Calculated properties

formula, space group, functional, result
rock-salt ZrC, Fm-3m, SCAN, unit-cell volume 103.7 Å³; number of atoms in the cell 8; volume per atom 12.96 Å³
cubic NbN, -, DFT (PBE), unit-cell volume (Z = 4) 86.25 Å³; volume per atom 10.78 Å³
IrNaRb3O6, R-3c, DFT (r2SCAN), "unit-cell volume (hexagonal axes, Z = 6) 1154 Å³; volume per atom 17.48 Å³"
CuV, P4/mmm, hybrid DFT (HSE06), unit-cell volume (Z = 1) 24.66 Å³
Ir2Ni2GeSi, P4mm, LAK, unit-cell volume 78.83 Å³; number of formula units Z 1
Cd3SnSe4, Pmmm, PET-OMat-S (machine-learned potential), unit-cell volume (Z = 1) 197.5 Å³
NiPd, P4/nmm, DFT (PBE), unit-cell volume (4 atoms) 52.84 Å³
Ac4FeAl3O12, R-3m, r2SCAN+U, unit-cell volume (hexagonal axes) 708.0 Å³; number of atoms in the cell 60
In5P4As, I-4m2, WC, unit-cell volume 526.8 Å³; number of formula units Z 2; volume per atom 26.34 Å³
PbTi2, P63/mmc, DFT (r2SCAN), unit-cell volume (Z = 2) 114.4 Å³
TlAg2BSe4, I-4, hybrid DFT (HSE06), unit-cell volume 385.1 Å³; number of formula units Z 2
Zn16CrHf7O32, C2/m, r2SCANh, unit-cell volume (Z = 2) 1394 Å³
PdRu, P4/nmm, DFT (PBEsol), unit-cell volume (Z = 2) 55.81 Å³
BaNiRhP2, I-4m2, DFT (r2SCAN), unit-cell volume 192.8 Å³; number of formula units Z 2
MnSb2O4, P42/mbc, DFT (r2SCAN), unit-cell volume (28 atoms) 457.0 Å³
Co2Na11K3O9, P3, PBE+U, unit-cell volume (25 atoms) 397.5 Å³